{"compound": "Ti2Ni", "space_group": "Fd-3m", "system": "(111) surface", "method": "r2SCAN meta-GGA", "surface energy σ [J m⁻²]": 2.15}
{"compound": "Cs1 F14 N1 O2 W2", "space_group": "P1̄, #2", "system": "(010) surface plane", "method": "r2SCAN+rVV10", "surface energy σ [J m⁻²]": 0.28}
{"compound": "ordered ScTe₀.₅S₀.₅", "space_group": "R3m, #160", "system": "(011̄2) surface plane", "method": "r2SCAN meta-GGA", "surface energy σ [J m⁻²]": 0.83}
{"compound": "barium copper bismuth oxide Ba₂Cu₃BiO₆", "space_group": "P4/mmm, #123", "system": "(101) surface plane, t_film = 11.0 Å", "method": "GGA-PBEsol", "surface energy σ [J m⁻²]": 0.74}
{"compound": "Cd2Ge2As3P", "space_group": "C2", "system": "(110) surface", "method": "r2SCAN+rVV10", "surface energy σ [J m⁻²]": 0.83}
{"compound": "TiTaWAl", "space_group": "P4mm", "system": "(110) surface, 9.2 Å film", "method": "GGA-PBEsol", "surface energy σ [J m⁻²]": 2.47}
{"compound": "lanthanum niobium oxide LaNb₂O₆", "space_group": "C2/m, #12", "system": "(201̄) surface plane", "method": "r2SCAN meta-GGA", "surface energy σ [J m⁻²]": 0.57}
{"compound": "Ta-Mo-Fe compound Ta₄MoFe", "space_group": "P4/mmm, #123", "system": "(111) surface plane", "method": "r2SCAN meta-GGA", "surface energy σ [J m⁻²]": 2.96}
{"compound": "Ni2TiIn", "space_group": "Fm-3m", "system": "(331) surface, no spin", "method": "r2SCAN meta-GGA", "surface energy σ [J m⁻²]": 1.84}
{"compound": "Ag2 Ca1 Se4 Te1", "space_group": "Imma, #74", "system": "(110) surface plane, t_film = 14.1 Å", "method": "SG4", "remark": "doubtful: it includes the strain energy of another functional's geometry", "surface energy σ [J m⁻²]": 0.30}
{"compound": "Ru-Cu-Al compound Ru₃CuAl₂", "space_group": "P3̄m1, #164", "system": "(101̄0) surface plane, t_film = 10.9 Å", "method": "BEEF-vdW", "remark": "doubtful: it includes the strain energy of another functional's geometry", "surface energy σ [J m⁻²]": 2.39}
{"compound": "P1 S2", "space_group": "P2₁, #4", "system": "(111̄) surface plane", "method": "r2SCAN+rVV10", "surface energy σ [J m⁻²]": 0.18}
{"compound": "tungsten silicide WSi", "space_group": "P6̄m2, #187", "system": "(213̄0) surface plane", "method": "r2SCAN meta-GGA", "surface energy σ [J m⁻²]": 2.57}
{"compound": "hcp Ag", "system": "(101̄1) surface plane, t_film = 6.6 Å", "experimental value": "Ag (Fm-3m): mean surface energy 1.14 J/m² (crystal-vapour)", "method": "BEEF-vdW", "remark": "doubtful: it includes the strain energy of another functional's geometry", "surface energy σ [J m⁻²]": 0.79}
{"compound": "N2 S1 Sc3", "space_group": "P3̄m1, #164", "system": "(101̄3) surface plane", "method": "r2SCAN+rVV10", "surface energy σ [J m⁻²]": 1.49}
{"compound": "La3Ga2Sn3", "space_group": "Cmcm", "system": "(111) surface, ending in La over La and Ga", "method": "r2SCAN meta-GGA", "surface energy σ [J m⁻²]": 0.89}
{"compound": "indium aluminum antimonide InAl₂Sb₃", "space_group": "Cmc2₁, #36", "system": "(010) surface plane", "method": "r2SCAN+rVV10", "surface energy σ [J m⁻²]": 0.60}
{"compound": "orthorhombic Mo₂NiB₂", "system": "(112) surface plane, terminated by B over Mo", "method": "r2SCAN meta-GGA", "surface energy σ [J m⁻²]": 3.09}
{"compound": "La6 N1 S2 Se3", "space_group": "C2/m, #12", "system": "(010) surface plane, t_film = 12.3 Å", "method": "WC", "remark": "doubtful: it includes the strain energy of another functional's geometry", "surface energy σ [J m⁻²]": 1.02}
{"compound": "Co2 Ge1 Ni2 Si3", "space_group": "Fmm2, #42", "system": "(110) surface plane, t_film = 4.4 Å", "method": "PET-OMat-S (machine-learned potential)", "surface energy σ [J m⁻²]": 1.03}
{"compound": "Sc4TeSe", "space_group": "P21/m", "system": "(001) surface, ending in Te over Sc", "method": "r2SCAN meta-GGA", "surface energy σ [J m⁻²]": 0.87}
{"compound": "Cu-Zn compound Cu₂Zn₃", "space_group": "Fdd2, #43", "system": "(100) surface plane, t_film = 6.5 Å", "method": "HSEsol", "remark": "doubtful: it includes the strain energy of another functional's geometry", "surface energy σ [J m⁻²]": 1.15}
{"compound": "Sb1 Te5 Y5", "space_group": "C2/m, #12", "system": "(001) surface plane, terminated by a half layer of Te over YTe", "method": "r2SCAN+rVV10", "surface energy σ [J m⁻²]": 0.74}
{"compound": "Li-Mg-Ga compound Li₂MgGa", "space_group": "P4̄3m, #215", "system": "(100) surface plane", "method": "r2SCAN meta-GGA", "surface energy σ [J m⁻²]": 0.86}
{"compound": "lithium indium aluminum telluride Li₃In₂AlTe₆", "space_group": "I4̄2d, #122", "system": "(106) surface plane", "method": "r2SCAN meta-GGA", "surface energy σ [J m⁻²]": 0.38}
{"compound": "cadmium telluride CdTe", "space_group": "Pbca, #61", "system": "(010) surface plane, t_film = 9.2 Å", "method": "HISS+SOC", "remark": "doubtful: it includes the strain energy of another functional's geometry", "surface energy σ [J m⁻²]": 0.17}
{"compound": "platinum nickel silicide Pt₂NiSi₄", "space_group": "R3̄m, #166", "system": "(101̄1) surface plane, t_film = 9.7 Å", "method": "r2SCAN+rVV10", "surface energy σ [J m⁻²]": 1.43}
{"compound": "Cs2 Cu2 Ge1 Se4", "space_group": "Ibam, #72", "system": "(101) surface plane", "method": "r2SCAN meta-GGA", "surface energy σ [J m⁻²]": 0.19}
{"compound": "B2 C2 Mg1", "space_group": "Cmce, #64", "system": "(112) surface plane, terminated by a half layer of B₄C₂ over C", "method": "r2SCAN meta-GGA", "surface energy σ [J m⁻²]": 1.88}
{"compound": "copper titanium niobium oxide Cu₃Ti₂Nb₂O₁₂", "space_group": "Pn3̄, #201", "system": "(210) surface plane", "method": "r2SCAN+U", "remark": "may be polar", "surface energy σ [J m⁻²]": 1.35}
{"compound": "Cu1 Ge1 Si2 Sr2", "space_group": "Fmmm, #69", "system": "(111) surface plane", "method": "r2SCAN meta-GGA", "surface energy σ [J m⁻²]": 0.90}
{"compound": "NiZn3", "space_group": "P63/mmc", "system": "(21-30) surface, no spin", "method": "r2SCAN meta-GGA", "surface energy σ [J m⁻²]": 1.22}